Simulation summary

r2SCAN with spin–orbit coupling predicts that Fe3SnGe2 in P6/mmm has an orbital moment μ_L of Sn for spins parallel to the c axis of 0.001 μ_B.
r2SCAN with spin–orbit coupling predicts that CuCrS2 in P3m1 has a μ_orb of Cr (spins ∥ a) of -0.022 μ_B.
r2SCAN with spin–orbit coupling gives ScZrV2Sb2 in I4mm an orbital moment μ_L of V for spins parallel to the c axis of -0.019 μ_B and a μ_orb of V (spins ∥ a) of -0.016 μ_B.
r2SCAN with spin–orbit coupling gives Co2ZrIn in P63/mmc a μ_orb of Co (spins ∥ a) of 0.063 μ_B and an orbital moment μ_L of Co for spins parallel to the c axis of 0.057 μ_B.
r2SCAN with spin–orbit coupling gives Mg2Co3Si in P6_3/mmc an orbital moment μ_L of Co for spins parallel to the c axis of 0.083 μ_B and a μ_orb of Co (spins ∥ a) of 0.060 μ_B.
r2SCAN with spin–orbit coupling gives Rh2VGe in I4/mmm an orbital moment μ_L of V for spins parallel to the c axis of 0.006 μ_B.
r2SCAN with spin–orbit coupling gives Ta4Co2C in Fd-3m a μ_orb of Co (spins ∥ a) of 0.119 μ_B.
r2SCAN with spin–orbit coupling predicts that V2CuGa in Pmmm has a m_orb(V) for M ∥ b of -0.017 μ_B and a μ_orb of V (spins ∥ a) of -0.019 μ_B.
r2SCAN with spin–orbit coupling gives YVSn in P4/nmm an orbital moment μ_L of V for spins parallel to the c axis of -0.040 μ_B and a μ_orb of V (spins ∥ a) of -0.040 μ_B.
r2SCAN with spin–orbit coupling gives Ti4CrAl3 in P4/mmm an orbital moment μ_L of Cr for spins parallel to the c axis of -0.004 μ_B and a μ_orb of Cr (spins ∥ a) of -0.004 μ_B.
r2SCAN with spin–orbit coupling gives TiMnFeSi in F-43m a μ_orb of Ti (spins ∥ a) of -0.004 μ_B, a μ_orb of Mn (spins ∥ a) of 0.028 μ_B and a μ_orb of Fe (spins ∥ a) of 0.021 μ_B.
r2SCAN with spin–orbit coupling predicts that Ti5VGa2 in P-4m2 has an orbital moment μ_L of V for spins parallel to the c axis of -0.024 μ_B and a μ_orb of V (spins ∥ a) of -0.021 μ_B.
r2SCAN with spin–orbit coupling gives CrVTe4 in C2/m a m_orb(V) for M ∥ b of -0.033 μ_B.
r2SCAN with spin–orbit coupling predicts that VRuP in P-62m has a μ_orb of Ru (spins ∥ a) of 0.004 μ_B and an orbital magnetic moment of ruthenium with spins along [120] of -0.001 μ_B.
r2SCAN with spin–orbit coupling predicts that YCo3B2 in P6/mmm has an orbital magnetic moment of cobalt with spins along [120] of 0.024 μ_B.
r2SCAN with spin–orbit coupling gives K2AgCl2F2 in Cmce a μ_orb of Ag (spins ∥ a) of 0.062 μ_B, a μ_orb of F (spins ∥ a) of -0.004 μ_B, an orbital moment μ_L of Ag for spins parallel to the c axis of 0.074 μ_B and an orbital moment μ_L of F for spins parallel to the c axis of -0.003 μ_B.
r2SCAN with spin–orbit coupling gives Hf2Co2Si in Cmmm an orbital moment μ_L of Co for spins parallel to the c axis of 0.042 μ_B and a μ_orb of Co (spins ∥ a) of 0.050 μ_B.
r2SCAN with spin–orbit coupling predicts that ScNbCo2 in P4/mmm has an orbital moment μ_L of Sc for spins parallel to the c axis of -0.004 μ_B, an orbital moment μ_L of Nb for spins parallel to the c axis of 0.003 μ_B, an orbital moment μ_L of Co for spins parallel to the c axis of 0.048 μ_B and a μ_orb of Co (spins ∥ a) of 0.048 μ_B.
r2SCAN with spin–orbit coupling gives RbRuCl6 in R-3m an orbital moment μ_L of Ru for spins parallel to the c axis of 0.010 μ_B and an orbital moment μ_L of Cl for spins parallel to the c axis of 0.006 μ_B.
r2SCAN with spin–orbit coupling gives ScCo12B6 in R-3m an orbital moment μ_L of Sc for spins parallel to the c axis of 0.000 μ_B.
r2SCAN with spin–orbit coupling predicts that FeV2O6 in P4_2nm has an orbital moment μ_L of Fe for spins parallel to the c axis of 0.017 μ_B and a μ_orb of Fe (spins ∥ a) of 0.013 μ_B.
r2SCAN with spin–orbit coupling predicts that MnSn2SbO8 in Cmmm has a Mn orbital magnetic moment (spin quantization axis along [0.02 1 0]) of -0.024 μ_B.
r2SCAN with spin–orbit coupling gives VPd4Pt3 in Immm an orbital moment μ_L of V for spins parallel to the c axis of 0.042 μ_B.
r2SCAN with spin–orbit coupling gives CoIn4 in Im-3m a μ_orb of Co (spins ∥ a) of 0.092 μ_B.